DFT results

XA-type Mn2FeAl / HSE12 (remark: another spin order may be lower) / net magnetic moment per formula unit: 11.47 μB
Mn3Co3Ga2 (P-4m2) / PBE / magnetic moment per formula unit: 10.79 μB
Cs3NpPu3Te8 (R-3m) / r2SCAN+rVV10 / net moment: 18.0 μB/formula unit
ReB3 (P-6m2) / r2SCAN / total spin moment: 0.00 μB/formula unit
CaB8O6 (R-3m, #166) / r2SCAN / magnetic moment per formula unit: 0.00 μB
LaCoSiP (P4/nmm, #129) / r2SCAN (remark: another spin order may be lower) / total spin moment per formula unit: 0.51 μB
EuFe2As2 (I4/mmm, #139) / r2SCAN / net magnetic moment: 0.00 μB/formula unit
Pr2O2Se (P-3m1, #164) / r2SCAN+SOC (remark: other calculations of this phase find no net moment) / total magnetic moment: 3.97 μB per formula unit
GeAs2O7 (P21) / r2SCAN+rVV10 / net moment: 0.00 μB/formula unit
YCdSi (P-6m2, #187) / r2SCAN / net magnetic moment: 0.00 μB per formula unit
RbBa2IO6 (Fm-3m) / r2SCAN / net moment: 0.00 μB/formula unit
Fe5Sn (P-3m1, #164) / PBEsol+SOC / magnetic moment per formula unit: 11.13 μB
Co8Ga (I4/mmm, #139) / r2SCAN / total spin moment per formula unit: 13.98 μB
Ba6Y2Al4O15 (P2/c, #13) / r2SCAN / total magnetic moment: 0.00 μB/formula unit
ZnScGaTiO6 (P2/m) / r2SCAN / total spin moment: 0.00 μB/formula unit
HfNF (P2_1/c, #14) / r2SCAN / total magnetic moment: 0.00 μB per formula unit
Li3ScBi2 (I-42d, #122) / r2SCAN / magnetic moment per formula unit: 0.00 μB
SrRuTeO6 (P312, #149) / TPSSh (remark: other calculations of this phase find no net moment) / total spin moment per formula unit: 2.00 μB
TaSiTe (P4/nmm, #129) / r2SCAN+rVV10 / net magnetic moment: 0.00 μB/formula unit
MnNiZn4Cd2 (P4/mmm) / PBEsol (remark: another spin order may be lower) / total magnetic moment: 3.13 μB per formula unit
Ba24NiV7O40 (I-4m2, #119) / r2SCAN+U (remark: the magnetic order is undecided) / total magnetic moment per formula unit: 3.00 μB
CdGdPd2 (Fm-3m, #225) / HLE17 (remark: other calculations of this phase find no net moment) / net moment: 7.02 μB/formula unit
Ca2MgFeO6 (C2/m) / r2SCAN+U / net moment per formula unit: 4.0 μB
KHg4InGa4Se6S6 (P1, #1) / r2SCAN / total spin moment: 0.00 μB/formula unit